DFT results

## alpha-GaN, defect pair of a Mg-for-Ga substitution and a Ga vacancy (Mg_Ga–V_Ga)
r²SCAN results
remark: Mg_Ga–v_Ga can rearrange into a lower defect
binding energy of the complex (energy cost of separating the pair) for Mg_Ga⁻ + V_Ga⁰ ⇌ (Mg_Ga-V_Ga)⁻: -0.01 eV
binding energy of the complex (energy cost of separating the pair) for Mg_Ga⁻ + V_Ga⁻ ⇌ (Mg_Ga-V_Ga)²⁻: -0.27 eV
binding energy of the complex (energy cost of separating the pair) for Mg_Ga⁻ + V_Ga²⁻ ⇌ (Mg_Ga-V_Ga)³⁻: -0.61 eV

## bixbyite In2O3 (Ia-3), defect pair of a Mg-for-In substitution and a Mg-for-In substitution (Mg_In–Mg_In)
HSE06 results
remark: the host may rearrange around Mg_In–Mg_In(+1); the host may rearrange around Mg_In(+1)
binding energy of the complex (energy cost of separating the pair) for Fermi level at the host's own trapped hole's level: 1.23 eV

## diamond cubic Si (Fd-3m), Au on Si's site next to Te on Si's site
HSE06 results
binding energy of the complex (energy cost of separating the pair) for Au_Si⁻ + Te_Si²⁺ ⇌ (Au_Si-Te_Si)⁺: 1.56 eV
binding energy of the complex (energy cost of separating the pair) for Au_Si⁻ + Te_Si⁺ ⇌ (Au_Si-Te_Si)⁰: 1.81 eV
binding energy of the complex (energy cost of separating the pair) for Au_Si⁻ + Te_Si⁰ ⇌ (Au_Si-Te_Si)⁻: 1.92 eV

## monoclinic HfO2, defect pair of a C-for-O substitution and a Sr-for-Hf substitution (C_O–Sr_Hf)
PBE0 results
binding energy of the complex (energy cost of separating the pair) for C_O⁴⁺ + Sr_Hf²⁻ ⇌ (C_O-Sr_Hf)²⁺: 2.72 eV
binding energy of the complex (energy cost of separating the pair) for C_O⁺ + Sr_Hf²⁻ ⇌ (C_O-Sr_Hf)⁻: 1.20 eV
binding energy of the complex (energy cost of separating the pair) for C_O⁰ + Sr_Hf²⁻ ⇌ (C_O-Sr_Hf)²⁻: 0.65 eV
binding energy of the complex (energy cost of separating the pair) for C_O⁻ + Sr_Hf²⁻ ⇌ (C_O-Sr_Hf)³⁻: -0.47 eV
binding energy of the complex (energy cost of separating the pair) for C_O²⁻ + Sr_Hf²⁻ ⇌ (C_O-Sr_Hf)⁴⁻: -1.74 eV

## baddeleyite (ZrO2), defect pair of a Hf-for-Zr substitution and a Sc-for-Zr substitution (Hf_Zr–Sc_Zr)
r²SCAN results
binding energy of the complex (energy cost of separating the pair) for Hf_Zr⁰ + Sc_Zr⁻ ⇌ (Hf_Zr-Sc_Zr)⁻: 0.01 eV

## beta-Si3N4 (P63/m), interstitial H next to interstitial O
HSE06 results
remark: the host may rearrange around H_i–O_i(-1); the host may rearrange around O_i(-2)
binding energy of the complex (energy cost of separating the pair) for Fermi energy at mid-gap: 2.92 eV

## wurtzite ZnO (P63mc), Si on Zn's site next to a vacancy of O
r²SCAN results
remark: Si_Zn–v_O(+4) may not be converged
binding energy of the complex (energy cost of separating the pair) for Si_Zn²⁺ + V_O²⁺ ⇌ (Si_Zn-V_O)⁴⁺: -1.61 eV

## wurtzite AlN, defect pair of a S-for-N substitution and a S-for-N substitution (S_N–S_N)
r²SCAN results
binding energy of the complex (energy cost of separating the pair) for S_N⁺ + S_N⁺ ⇌ (S_N-S_N)²⁺: -0.59 eV
binding energy of the complex (energy cost of separating the pair) for S_N⁰ + S_N⁺ ⇌ (S_N-S_N)⁺: -0.07 eV
binding energy of the complex (energy cost of separating the pair) for S_N⁰ + S_N⁰ ⇌ (S_N-S_N)⁰: -0.02 eV

## anatase TiO2 (I41/amd), N on O's site next to N on O's site
HSE06 results
remark: N_O–N_O(+6) may not be converged; a level of N_O–N_O may be missing
binding energy of the complex (energy cost of separating the pair) for N_O²⁺ + N_O⁴⁺ ⇌ (N_O-N_O)⁶⁺: 2.73 eV

## corundum (Al2O3), defect pair of a Ti-for-Al substitution and a Zn-for-Al substitution (Ti_Al–Zn_Al)
HSE06 results
binding energy of the complex (energy cost of separating the pair) for Fermi energy at the valence band edge: -0.22 eV
binding energy of the complex (energy cost of separating the pair) for Fermi energy at mid-gap: 0.69 eV
binding energy of the complex (energy cost of separating the pair) for Fermi energy at the conduction band edge: -0.44 eV
binding energy of the complex (energy cost of separating the pair) for neutral defects: 3.74 eV

## β-Ga2O3, defect pair of a Cl-for-O substitution and a Ti-for-Ga substitution (Cl_O–Ti_Ga)
HSE06 results
binding energy of the complex (energy cost of separating the pair) for Fermi level at the host's own trapped hole's level: -0.67 eV
binding energy of the complex (energy cost of separating the pair) for Fermi energy at mid-gap: -0.67 eV
binding energy of the complex (energy cost of separating the pair) for Fermi energy at the conduction band edge: -0.04 eV
binding energy of the complex (energy cost of separating the pair) for neutral defects: -0.04 eV

## molybdenite (MoS2) (P63/mmc), defect pair of a Nb-for-Mo substitution and an O-for-S substitution (Nb_Mo–O_S)
HSE06 results
binding energy of the complex (energy cost of separating the pair) for Fermi energy at the valence band edge: 0.24 eV
binding energy of the complex (energy cost of separating the pair) for Fermi energy at mid-gap: 0.24 eV
binding energy of the complex (energy cost of separating the pair) for Fermi energy at the conduction band edge: 0.24 eV
binding energy of the complex (energy cost of separating the pair) for neutral defects: 0.24 eV

## cubic Y2O3, defect pair of a F-for-O substitution and a Hf-for-Y substitution (F_O–Hf_Y)
HSE06 results
binding energy of the complex (energy cost of separating the pair) for Fermi level at the host's own trapped hole's level: -0.42 eV
binding energy of the complex (energy cost of separating the pair) for Fermi energy at mid-gap: -0.42 eV
binding energy of the complex (energy cost of separating the pair) for Fermi energy at the conduction band edge: 0.15 eV
binding energy of the complex (energy cost of separating the pair) for neutral defects: 0.54 eV

## h-BN (P63/mmc), defect pair of a C-for-N substitution and a Mg-for-B substitution (C_N–Mg_B)
r²SCAN results
remark: C_N–Mg_B(-1) has rearranged away from the named sites
binding energy of the complex (energy cost of separating the pair) for C_N⁰ + Mg_B⁻ ⇌ (C_N-Mg_B)⁻: 0.79 eV

## hafnium zirconium oxide HfZrO4 (Pc), defect pair of an Al-for-Zr substitution and a Mg-for-Hf substitution (Al_Zr–Mg_Hf), ordered alloy
PBE0 results
remark: the host may rearrange around Al_Zr–Mg_Hf(-1); Al_Zr–Mg_Hf can rearrange into a lower defect
binding energy of the complex (energy cost of separating the pair) for Al_Zr⁰ + Mg_Hf⁻ ⇌ (Al_Zr-Mg_Hf)⁻: 0.90 eV

## diamond-cubic Ge (Fd-3m), defect pair of substitutional Al and substitutional Si (Al_Ge–Si_Ge)
HSE06 results
binding energy of the complex (energy cost of separating the pair) for Fermi energy at the valence band edge: -0.04 eV
binding energy of the complex (energy cost of separating the pair) for Fermi energy at mid-gap: -0.04 eV
binding energy of the complex (energy cost of separating the pair) for Fermi energy at the conduction band edge: -0.04 eV
binding energy of the complex (energy cost of separating the pair) for neutral defects: -0.04 eV

## zinc-blende GaAs, defect pair of a Cu-for-Ga substitution and a Mg-for-Ga substitution (Cu_Ga–Mg_Ga)
HSE06 results
binding energy of the complex (energy cost of separating the pair) for Cu_Ga⁰ + Mg_Ga⁻ ⇌ (Cu_Ga-Mg_Ga)⁻: 0.02 eV
binding energy of the complex (energy cost of separating the pair) for Cu_Ga⁻ + Mg_Ga⁻ ⇌ (Cu_Ga-Mg_Ga)²⁻: -0.14 eV
binding energy of the complex (energy cost of separating the pair) for Cu_Ga²⁻ + Mg_Ga⁻ ⇌ (Cu_Ga-Mg_Ga)³⁻: -0.59 eV

## indium gallium zinc oxide InGaZnO4 (P2/m), defect pair of a N-for-O substitution and an In vacancy (N_O–V_In), ordered alloy
PBE0 results
remark: the host may rearrange around v_In(0)
binding energy of the complex (energy cost of separating the pair) for N_O⁰ + V_In⁰ ⇌ (N_O-V_In)⁰: 3.17 eV

## sphalerite ZnSe, defect pair of a Cl-for-Se substitution and a H interstitial (Cl_Se–H_i)
HSE06 results
remark: Cl_Se–H_i(+2) is lower with its parts further apart
binding energy of the complex (energy cost of separating the pair) for Fermi energy at the valence band edge: -0.45 eV

## hexagonal La2O3 (P-3m1), N on O's site next to interstitial H
HSE06 results
remark: the host may rearrange around N_O–H_i(+6); N_O–H_i(+6) may not be converged; the host may rearrange around N_O(+7); N_O(+7) may not be converged
binding energy of the complex (energy cost of separating the pair) for Fermi level at the host's own trapped hole's level: -1.09 eV

## rutile GeO2 (P42/mnm), defect pair of a F-for-O substitution and a Ge vacancy (F_O–V_Ge)
HSE06 results
remark: F_O–v_Ge(+1) can rearrange into a lower defect; the host may rearrange around F_O–v_Ge(+1); F_O–v_Ge can rearrange into a lower defect; v_Ge(0) can rearrange into a lower defect; the host may rearrange around v_Ge(0); v_Ge can rearrange into a lower defect
binding energy of the complex (energy cost of separating the pair) for F_O⁺ + V_Ge⁰ ⇌ (F_O-V_Ge)⁺: 1.33 eV

## rock-salt MgO, defect pair of a B-for-Mg substitution and a N-for-O substitution (B_Mg–N_O)
HSE06 results
binding energy of the complex (energy cost of separating the pair) for Fermi energy at mid-gap: 2.10 eV
binding energy of the complex (energy cost of separating the pair) for neutral defects: 5.35 eV